tetragonal CaPdPtAu₄ intermetallic (space group I4̄m2) by MACE-MPA-0 (machine-learned potential) → unit cell volume 268.0 Å³, number of atoms in the cell 14, volume per atom 19.15 Å³